Within r2SCAN+rVV10, C₄K₃S (R3̄m) is found to have a least plasma energy over polarisations of 0.00 eV, a ratio of the second-greatest to the greatest of the three principal plasma energies of 1, a share of sunlight that a flat surface absorbs of 66 %, a transmittance of daylight through a film 10 nm thick of 93 %, a plasmonic quality −ε1/ε2 at 1064 nm of 1.35 and a reflectance at 1064 nm of 64 %. L10 GaMn (P4/mmm) (uniaxial [110] strain of +1%) was studied in PBEsol+DMFT (remark: not the ground state), where its calculated band gap equals 0.00 eV. Within DFT (r2SCAN), Sc5PS4 (Immm) is found to have a states at the Fermi level per eV per atom of its element (Sc 3d) of 0.80, a states at the Fermi level per eV per atom of its element (P 3p) of 0.082 and a states at the Fermi level per eV per atom of its element (S 3p) of 0.064. Within hybrid DFT (HSE06), BaRhNbO6 (C2) is found to have a calculated band gap of 1.87 eV. Within r2SCAN+rVV10, a film of rhombohedral RbTbS₂(101̄4) on cubic ScNiSb(110) is found to have a work of separation of 0.73 J/m², a shortest distance across of 2.42 Å and an interface dipole of -1.26 eV. Within r2SCAN and r2SCAN+rVV10, AsS₂ (P2₁) (remark: signs depend on the cell's orientation) is found to have an ions' part of the Pockels coefficient (r22) of -0.58 pm/V, an ions' part of the Pockels coefficient (r12) of -0.23 pm/V, an ions' part of the Pockels coefficient (r32) of -0.34 pm/V, an ions' part of the Pockels coefficient (r43) of -0.31 pm/V, an ions' part of the Pockels coefficient (r61) of -0.13 pm/V and an ions' part of the Pockels coefficient (r41) of 0.18 pm/V. Within vdW-DF-cx, Na3AgO2 (Ibam) is found to have a formation energy of -1.16 eV/atom. indium gallium antimonide (In₃GaSb₄) (P4̄3m) was studied in r2SCAN+rVV10 (remark: may be too low, without LO-TO splitting), where its highest phonon frequency equals 205 cm-1. Ni₃B (trinickel boride) (R3̄c) was studied in DFT-PBEsol, where its lowest optical phonon at the zone centre (negative if imaginary) equals 82.46 cm⁻¹. Within r2SCAN+U shifted to the HSE06 gap, Cr₂O₁₂P₃Te (Cc) is found to have a refractive index at 589 nm (along b) of 1.90, a refractive index at 589 nm (along a) of 1.95 and a refractive index at 589 nm (perpendicular to the ab plane) of 2.14. Within r2SCAN+rVV10 with HSE06 band edges, I4/mcm TiSb2(110) on I41/amd SrCu2O2(100) (remark: this method failed a lab check: a barrier's change between two metals on one substrate) is found to have an electron barrier of 1.45 eV and a hole barrier of 1.64 eV. Within DFT-PBEsol, NbGa₃ intermetallic (I4/mmm) is found to have a logarithmic mean energy of the phonons that couple of 19.0 meV and a product of λ and the phonons' mean square energy of 61 meV². Within HSE06 + SOC, negative charge carriers (e⁻) in O₄STe (Ima2) is found to have a highest power factor over relaxation time (300 K) of 15 ×10¹⁰ W/(m K² s), a highest power factor over relaxation time (600 K) of 29 ×10¹⁰ W/(m K² s) and a highest power factor over relaxation time (900 K) of 41 ×10¹⁰ W/(m K² s). Within DFT (r2SCAN), NbCrMn intermetallic (Imma) is found to have an energy above hull of 92 meV/atom, a cohesive energy of 4.31 eV/atom and a density of 7.94 g/cm³. Fm-3m Rh(100) on P4/mmm TlAlF4(001) was studied in r2SCAN+rVV10 (remark: this method failed a lab check: work of separation), where its work of separation equals 0.76 J/m². Ag₂CuS₄Si (I4̄) was studied in DFT (r2SCAN), where its electrons per atom (filled shells, Ag 4d) equals 9.8, its band centre from the Fermi level (filled shells, Ag 4d) equals -3.37 eV, its electrons per atom (filled shells, Cu 3d) equals 9.6, its band centre from the Fermi level (filled shells, Cu 3d) equals -2.06 eV, its electrons per atom (filled shells, Si 3p) equals 2.2 and its electrons per atom (filled shells, S 3p) equals 4.8. Within DFT (r2SCAN), PuIn3 (Pm-3m) is found to have a plasma frequency of 2.87 eV, a rms Fermi velocity of 3.59 ×10⁵ m/s and a resistivity times mean free path of 23.7 ×10⁻¹⁶ Ω m². Negative charge carriers (e⁻) in Cu₂HgS₂Se₂Si (C2) was studied in HSE06 + SOC, where its Seebeck coefficient at 300 K (doping 1e+18 per cm³) equals -263 μV/K, its Seebeck coefficient at 300 K (doping 1e+19 per cm³) equals -103 μV/K and its Seebeck coefficient at 300 K (doping 1e+20 per cm³) equals -32 μV/K. Within DFT (r2SCAN), Ti₅PdPt₄ intermetallic (P4/mmm) is found to have a plasma frequency of 4.85 eV, a rms Fermi velocity of 4.75 ×10⁵ m/s, a resistivity times mean free path of 10.5 ×10⁻¹⁶ Ω m², a lowest plasma frequency of 4.73 eV, a highest plasma frequency of 5.09 eV and a resistivity times mean free path along best axis of 10.4 ×10⁻¹⁶ Ω m². yttrium lutetium niobium oxide (YLuNb₂O₈) (I4̄) was studied in DFT-PBEsol, where its formation energy equals -3.27 eV/atom. A (001) slab of CoIn₂ intermetallic (P1̄) (In-terminated, with CoIn₂ beneath) was studied in DFT (r2SCAN), where its outer atoms move out from slab middle (In) equals -0.13 Å. Within DFT (r2SCAN), beta-selenious anhydride (Pmc2₁) (remark: signs depend on the cell's orientation) is found to have a second-harmonic coefficient (d33) of -7.86 pm/V, a second-harmonic coefficient (d31) of -5.92 pm/V and a second-harmonic coefficient (d32) of -0.90 pm/V. BaCaAg₂Au₂ intermetallic (P3̄m1) was studied in DFT (r2SCAN), where its shear modulus equals 18.9 GPa, its Young's modulus equals 50.6 GPa, its Poisson ratio equals 0.34, its density equals 8.46 g/cm³, its hydrostatic bulk modulus equals 49.5 GPa and its universal anisotropy index equals 0.42. Within DFT (r2SCAN), the gamma-manganese(IV) oxide (001) surface (C2/m) (10.5 Å thick layer) (remark: not the ground state) is found to have a surface energy of 0.97 J/m2. Within DFT (r2SCAN), CoNi3Rh2 (C2/m) is found to have a formation energy of 0.04 eV/atom. Br₂La₂OS (Pmc2₁) was studied in r2SCAN+rVV10, where its energy above hull equals 98 meV/atom, its cohesive energy equals 5.68 eV/atom and its density equals 5.11 g/cm³. A (101̄0) slab of barium yttrium sulfide (BaY₂S₃) (P3̄m1) (13.8 Å thick layer) was studied in DFT-PBEsol, where its work function equals 3.59 eV. Within r2SCAN+SOC, the (010) surface of Pd5Au (C2/m) (12.4 Å film) (remark: doubtful) is found to have a density of states within about 0.2 eV of the Fermi level of 1.847 states/eV per atom. neodymium copper oxide (Nd₄Cu₂O₇) (C2/m) was studied in DFT (r2SCAN), where its shear modulus equals 50.2 GPa, its Young's modulus equals 133 GPa, its Poisson ratio equals 0.32, its density equals 7.04 g/cm³, its hydrostatic bulk modulus equals 123 GPa and its universal anisotropy index equals 0.99. ScPt₆Ga intermetallic (P4/mmm) was studied in r2SCAN+SOC, where its density of states within about 0.2 eV of the Fermi level equals 0.642 states/eV per atom. the La₃O₇Sb (110) surface (Cmcm) (terminated by half a plane of O, with O beneath) was studied in DFT (r2SCAN), where its mean surface energy equals 1.03 J/m², its filled surface states above valence top equals 0.62 eV, its empty surface states below conduction bottom equals 0.46 eV and its mean tensile surface stress averaged over directions equals 1.4 N/m. titanium silicide (Ti₂Si) (I4/mcm) was studied in DFT (LDA) (remark: doubtful: it includes the strain energy of another functional's geometry), where its formation energy equals -0.71 eV/atom.